Task: estimate the N12 result for cubic BaTiO3 (Pm-3m, cubic).
Answer: cell volume 62.35 Å³, number of atoms in the cell 5 and volume per atom 12.47 Å³

Task: estimate the MACE-MPA-0 (machine-learned potential) result for Nb4CrMoB4 (niobium chromium molybdenum boride) (P4/m, tetragonal).
Answer: cell volume 119.1 Å³ and number of formula units Z 1

Task: estimate the r²SCAN result for Ba3Ag2Zn2 (Immm).
Answer: cell volume 464.1 Å³, number of atoms in the cell 14 and volume per atom 33.15 Å³

Task: estimate the r²SCAN result for LaCo2Si (lanthanum cobalt silicide) (Cmcm, orthorhombic).
Answer: unit cell volume (Z = 4) 274.2 Å³

Q: What does r²SCAN give for intermetallic Au9Zn4 (I4/m, tetragonal)?
A: The cell volume V (Z = 2) is 427.2 Å³.

Task: estimate the HSE result for intermetallic Ti2PdNi3Al2 (P-4m2, tetragonal).
Answer: unit cell volume 105.0 Å³ and number of formula units Z 1

Task: estimate the GGA-PBEsol result for PbGa2Te4 (lead gallium telluride) (Cccm, orthorhombic).
Answer: conventional cell volume 865.8 Å³, number of atoms in the cell 28 and volume per atom 30.92 Å³

Q: What does r²SCAN give for intermetallic TiWAl2 (P4/mmm, tetragonal)?
A: The cell volume V (Z = 1) is 62.34 Å³.

Q: What does GGA-PBEsol give for ordered Sn0.25Si0.75 (P-4m2, tetragonal)?
A: The cell volume V (4 atoms) is 92.78 Å³.

Q: What does GGA-PBEsol give for LiCrS2 (lithium chromium sulfide) (C2/m, monoclinic)?
A: The cell volume is 119.3 Å³, the number of formula units Z is 2 and the volume per atom is 14.91 Å³.

Task: estimate the r2SCAN+rVV10 result for CoScTe (F-43m).
Answer: unit cell volume 215.8 Å³, number of atoms in the cell 12 and volume per atom 17.98 Å³

Q: What does GGA-PBE give for intermetallic Li3Al2 (R-3m, rhombohedral)?
A: The unit-cell volume (hexagonal axes, Z = 3) is 242.2 Å³.

Task: estimate the r²SCAN result for WB2O6 (Cm, monoclinic).
Answer: unit-cell volume (18 atoms) 269.1 Å³

Task: estimate the r²SCAN result for K5V3F20 (potassium vanadium fluoride) (P-1, triclinic).
Answer: conventional cell volume (Z = 1) 404.0 Å³

Task: estimate the SevenNet-0 (machine-learned potential) result for intermetallic RhNi2AgAl4 (P4/mmm, tetragonal).
Answer: volume of the conventional unit cell (Z = 1) 108.0 Å³

Q: What does Stillinger-Weber (force field) give for Cd6Hg2Se5Te3 (P3m1, trigonal)?
A: The cell volume is 479.8 Å³ and the number of formula units Z is 1.

Q: What does rVV10 give for SnGe2Si3C6 (P-62m)?
A: The unit cell volume (Z = 1) is 196.5 Å³.

Q: What does r²SCAN give for PuSi (Pnma)?
A: The cell volume (8 atoms) is 179.3 Å³ and the volume per atom is 22.42 Å³.

Task: estimate the r²SCAN result for Nb3Sb (niobium antimonide) (Pm-3n, cubic).
Answer: volume of the unit cell (8 atoms) 147.4 Å³ and volume per atom 18.43 Å³

Task: estimate the r²SCAN result for intermetallic Pt3Hg2Zn (P4/mmm, tetragonal).
Answer: conventional cell volume (Z = 1) 98.64 Å³ and volume per atom 16.44 Å³

Q: What does r²SCAN give for intermetallic TiCu3Ga (Cmcm, orthorhombic)?
A: The unit-cell volume (20 atoms) is 258.8 Å³.

Task: estimate the r2SCAN+rVV10 result for GdCl3 (gadolinium chloride) (P63/m, hexagonal).
Answer: unit-cell volume 191.4 Å³ and number of atoms in the cell 8

Q: What does r²SCAN give for Cs2CaSiO4 (I-4, tetragonal)?
A: The volume of the unit cell (16 atoms) is 312.5 Å³.

Task: estimate the r2SCAN+rVV10 result for Zn5In18AlO5N19 (Pm, monoclinic).
Answer: unit cell volume 693.1 Å³ and number of formula units Z 1